{"compound": "Ti3In2TeO12", "space_group": "C2", "method": "PBEsol, quasi-harmonic to first order, at constant pressure", "Cp at room temperature (PBEsol) [J/(mol K)]": 338}
{"compound": "Ho5Ru2Cu3", "space_group": "R-3m", "method": "PBEsol, quasi-harmonic to first order, at constant pressure, with the electrons' part, if any", "Cp at room temperature (PBEsol) [J/(mol K)]": 251}
{"compound": "AlCuY", "space_group": "P-62m", "method": "PBEsol, quasi-harmonic to first order, at constant pressure, with the electrons' part, if any", "Cp at room temperature (PBEsol) [J/(mol K)]": 72.9}
{"compound": "Mo3InTe3", "space_group": "P63/m", "method": "PBEsol, quasi-harmonic to first order, at constant pressure, with the electrons' part, if any", "Cp at room temperature (PBEsol) [J/(mol K)]": 170.8}